Calculated properties

Within DFT-r2SCAN, Ag2As2Ba in I4/mmm is found to have a magnetic moment per formula unit of 0.00 μB.
Within DFT-r2SCAN, Bi2In2La5 in Cmce is found to have a magnetic moment per formula unit of 1.0 μB.
KO6Os2 in P-1 was studied in r²SCAN+rVV10, where its magnetic moment per formula unit equals 0.00 μB.
Within DFT-PBE, Cr2KO4 in C2/m is found to have a magnetic moment per formula unit of 5.00 μB.
Within PBEsol+SOC, CaCrMnP2 in I-4m2 (remark: other calculations of this phase find no net moment) is found to have a magnetic moment per formula unit of 3.02 μB.
Nb3Te in Pm-3n was studied in DFT-r2SCAN, where its magnetic moment per formula unit equals 0.00 μB.
Within revTPSS, K3Mo10O30 in C2/m is found to have a magnetic moment per formula unit of 0.00 μB.
AlC2GeV4 in P-6m2 was studied in DFT-r2SCAN, where its magnetic moment per formula unit equals 0.00 μB.
Within r²SCANh, GdO48Sn22Ta in Cmm2 (remark: the magnetic order is undecided) is found to have a magnetic moment per formula unit of 7.00 μB.
Within r²SCAN+rVV10, Ca2N4Y2Zn in I4/mmm is found to have a magnetic moment per formula unit of 0.00 μB.
VSb2Se6 in P-31m was studied in r²SCAN+rVV10, where its magnetic moment per formula unit equals 0.00 μB.
MgBeSi2N4 in Pc was studied in r²SCAN+rVV10, where its magnetic moment per formula unit equals 0.00 μB.
Within DFT (LDA), As2U in Pnma is found to have a magnetic moment per formula unit of 1.93 μB.
Within TPSS, TiZn2 in P6_3/mmc is found to have a magnetic moment per formula unit of 1.25 μB.
AsCaHTi in P4/nmm was studied in DFT-r2SCAN (remark: the magnetic order is undecided), where its magnetic moment per formula unit equals 0.00 μB.
Within DFT-r2SCAN, santarosaite (B2CuO4) (remark: the magnetic order is undecided) is found to have a magnetic moment per formula unit of 0.67 μB.
GeHg2P8Sn3Zn2 in P-4 was studied in r²SCAN+rVV10, where its magnetic moment per formula unit equals 0.00 μB.
Within DFT-r2SCAN, MoO4Zn in Fd-3m is found to have a magnetic moment per formula unit of 0.00 μB.
Within DFT-r2SCAN, TiMnP in Pnma is found to have a magnetic moment per formula unit of 2.02 μB.
Al2HfPt5 in I4/mmm was studied in DFT-r2SCAN, where its magnetic moment per formula unit equals 0.00 μB.
Within DFT-r2SCAN, MgBeSe2 in Pna21 is found to have a magnetic moment per formula unit of 0.00 μB.
Within DFT-HSE06, Cd2STe in P-4m2 is found to have a magnetic moment per formula unit of 0.00 μB.
Within r²SCAN+U, Ra2VF6 in P21/c is found to have a magnetic moment per formula unit of 3.00 μB.
OTi in P6_3/mmc was studied in r²SCAN+U, where its magnetic moment per formula unit equals 0.00 μB.